Within DFT (r2SCAN), monoclinic YEr$_{2}$TbN$_{4}$ (P2/m, monoclinic) is found to have a shortest Er–N bond length of 2.42 Å, a shortest Y–N bond length of 2.44 Å and a shortest Tb–N bond length of 2.45 Å.
rhombohedral Au$_{6}$PdBa$_{2}$Si (R$\bar{3}$m, rhombohedral) was studied in DFT (r2SCAN), where its shortest Au–Si bond length equals 2.43 Å, its shortest Pd–Au bond length equals 2.66 Å and its shortest Ba–Au bond length equals 3.52 Å.
Within r2SCAN+U, TlVF4 (P21/m) is found to have a shortest V–F bond length of 1.89 Å and a shortest Tl–F bond length of 2.69 Å.
BaSr2Cr2O8 (C2) was studied in r2SCAN+U, where its shortest Cr–O bond length equals 1.69 Å, its shortest Sr–O bond length equals 2.51 Å and its shortest Ba–O bond length equals 2.68 Å.
Within r2SCAN+rVV10, triclinic C$_{12}$H$_{17}$MnN$_{3}$ (P$\bar{1}$, triclinic) is found to have a shortest H–C bond length of 1.08 Å, a shortest N–C bond length of 1.33 Å and a shortest N–Mn bond length of 2.14 Å.
orthorhombic ordered In$_{0.75}$Ga$_{0.25}$ (Pmmn, orthorhombic) was studied in DFT (r2SCAN), where its shortest In–Ga bond length equals 2.95 Å.
cubic PtNiZrMg (F$\bar{4}$3m, cubic) was studied in DFT (r2SCAN), where its shortest Mg–Ni bond length equals 2.76 Å, its shortest Mg–Pt bond length equals 2.76 Å and its shortest Zr–Ni bond length equals 2.76 Å.
K2BePo2 (Ibam) was studied in r2SCAN+rVV10, where its shortest Be–Po bond length equals 2.60 Å and its shortest K–Be bond length equals 3.49 Å.
hexagonal In$_{9}$Rh$_{2}$Ba (P6/mmm, hexagonal) was studied in DFT (r2SCAN), where its shortest Rh–In bond length equals 2.57 Å and its shortest Ba–In bond length equals 3.86 Å.
Within DFT (r2SCAN), rhombohedral ZnCuPd$_{2}$Sc$_{4}$ (R$\bar{3}$m, rhombohedral) is found to have a shortest Sc–Cu bond length of 2.79 Å, a shortest Sc–Pd bond length of 2.81 Å and a shortest Sc–Zn bond length of 2.87 Å.
Within DFT (r2SCAN), Li3TcO4 (Pmmn) is found to have a shortest Tc–O bond length of 1.83 Å and a shortest Li–O bond length of 1.99 Å.
monoclinic Pd$_{4}$Ti$_{2}$ZrAs$_{4}$ (Pm, monoclinic) was studied in DFT (r2SCAN), where its shortest Pd–As bond length equals 2.43 Å, its shortest Ti–As bond length equals 2.54 Å and its shortest Zr–As bond length equals 2.73 Å.
orthorhombic AuY$_{3}$C (Pnma, orthorhombic) was studied in DFT (r2SCAN), where its shortest Y–C bond length equals 2.40 Å and its shortest Y–Au bond length equals 2.98 Å.
Within DFT (r2SCAN), monoclinic MgNa$_{2}$O$_{2}$ (P2$_{1}$/c, monoclinic) is found to have a shortest Mg–O bond length of 1.94 Å and a shortest Na–O bond length of 2.29 Å.
Within DFT (r2SCAN), tetragonal Ga$_{9}$ZrY$_{2}$ (P4/mmm, tetragonal) is found to have a Ga–Ga nearest-neighbor distance of 2.90 Å, a shortest Zr–Ga bond length of 2.90 Å and a shortest Y–Ga bond length of 2.97 Å.
Within DFT (r2SCAN), hexagonal TiZr$_{6}$Sb$_{2}$ (P$\bar{6}$2m, hexagonal) is found to have a shortest Zr–Ti bond length of 2.71 Å and a shortest Zr–Sb bond length of 2.98 Å.
monoclinic C$_{14}$H$_{12}$CuN$_{6}$NiO$_{2}$ (C2/c, monoclinic) was studied in r2SCAN+rVV10, where its shortest O–H bond length equals 0.97 Å, its shortest C–H bond length equals 1.08 Å, its shortest C–N bond length equals 1.16 Å, its C–C nearest-neighbor distance equals 1.38 Å, its shortest Ni–C bond length equals 1.83 Å and its shortest Cu–N bond length equals 1.94 Å.
rhombohedral Ni$_{9}$ZrSc$_{2}$ (R$\bar{3}$m, rhombohedral) was studied in DFT (r2SCAN), where its Ni–Ni nearest-neighbor distance equals 2.36 Å, its shortest Sc–Ni bond length equals 2.72 Å and its shortest Zr–Ni bond length equals 2.75 Å.
Within DFT (r2SCAN), tetragonal Ga$_{6}$PdY (P4/mmm, tetragonal) is found to have a Ga–Ga nearest-neighbor distance of 2.37 Å, a shortest Pd–Ga bond length of 2.55 Å and a shortest Y–Ga bond length of 3.25 Å.
Within DFT (r2SCAN), cubic AuPd (Pm$\bar{3}$m, cubic) is found to have a shortest Pd–Au bond length of 2.77 Å.
Within DFT (r2SCAN), orthorhombic ordered Zr$_{0.5}$Ti$_{0.5}$Ga (Pmmm, orthorhombic) is found to have a Ga–Ga nearest-neighbor distance of 2.70 Å, a shortest Ti–Ga bond length of 2.81 Å and a Zr–Zr nearest-neighbor distance of 2.92 Å.
Within r2SCAN+rVV10, monoclinic C$_{18}$H$_{14}$N$_{2}$ (Pc, monoclinic) is found to have a shortest H–N bond length of 1.05 Å, a shortest C–H bond length of 1.08 Å, a shortest C–N bond length of 1.32 Å and a C–C nearest-neighbor distance of 1.37 Å.
tetragonal Ni$_{8}$Nb (I4/mmm, tetragonal) was studied in DFT (r2SCAN), where its Ni–Ni nearest-neighbor distance equals 2.46 Å and its shortest Nb–Ni bond length equals 2.53 Å.
monoclinic Cd$_{2}$K$_{2}$Te$_{2}$S (C2/m, monoclinic) was studied in r2SCAN+rVV10, where its shortest Cd–S bond length equals 2.48 Å, its shortest Cd–Te bond length equals 2.85 Å and its shortest K–S bond length equals 3.13 Å.